First-principles data

When RbKSe2 (space group P-62m) (gap: HSE06, wavelength: 480, thickness: 500) is calculated with an independent-particle absorption spectrum (r²SCAN+rVV10, shifted to HSE06's gap), the calculated absorption onset offset E_onset − E_g is 2.15 eV, the abs. coeff. (480 nm) is 0.78 per μm, the photovoltaic efficiency limit for an absorber thickness of 500 nm is 6.8 %, the n(480 nm) is 2.00 and the optical anisotropy Δn (480 nm) is 0.481.

We ran an independent-particle absorption spectrum (r²SCAN, shifted to HSE06's gap) on B2O3 (space group Fdd2) (gap: HSE06, wavelength: 589, thickness: 500) and found that its calculated absorption onset offset E_onset − E_g is 0.39 eV, its polarization anisotropy of the absorption onset is 0.39 eV, its abs. coeff. (589 nm) is 0.00 per μm, its photovoltaic efficiency limit for an absorber thickness of 500 nm is 0.0 %, its n(589 nm) is 1.56 and its optical anisotropy Δn (589 nm) is 0.144. When B2O3 (amorphous) is measured, the refractive index is 1.459 (glass). When B2O3 (hexagonal, P3121) is measured, the size of the birefringence is 0.033.

When KPO3 (space group P21/c) (gap: HSE06, wavelength: 589, thickness: 500) is calculated with an independent-particle absorption spectrum (r²SCAN, shifted to HSE06's gap), the calculated absorption onset offset E_onset − E_g is 0.62 eV, the n(589 nm) is 1.54 and the optical anisotropy Δn (589 nm) is 0.022. As measured, KPO3 (amorphous) has a refractive index of 1.474 (at 546.1 nm).

We ran an independent-particle absorption spectrum (r²SCAN, shifted to HSE06's gap) on AcCuS2 (space group Pnma) (gap: HSE06, wavelength: 589, thickness: 500) and found that its calculated absorption onset offset E_onset − E_g is 0.13 eV, its polarization anisotropy of the absorption onset is 0.61 eV, its abs. coeff. (589 nm) is 3.10 per μm, its photovoltaic efficiency limit for an absorber thickness of 500 nm is 26.5 %, its n(589 nm) is 2.90 and its optical anisotropy Δn (589 nm) is 0.308.